The (110) face of cubic MnPtZn2 [Fm-3m] (slab: large) was studied in the study of adsorption in BEEF-vdW (on RPBE's structures), where its BEEF-vdW ensemble uncertainty in the O adsorption energy equals 0.25 eV.

Within the study of adsorption in BEEF-vdW (on RPBE's structures), the (110) face of cubic ScRh2Sb [Fm-3m] (slab: large) is found to have a BEEF-vdW ensemble uncertainty in the O adsorption energy of 0.37 eV.